First-principles data

crystal	symmetry	theory	harmonic heat capacity at 298 K by r2SCAN [J/(mol K)]
Y3InO6	R-3	r2SCAN, harmonic, at constant volume	201
Ag2CdSnTe4	I-42m	r2SCAN+rVV10, harmonic, at constant volume	194.4
Sc6C2O3	C2/m	r2SCAN, harmonic, at constant volume	218
Ba2La2Se5	Cmce	r2SCAN+rVV10, harmonic, at constant volume	218.7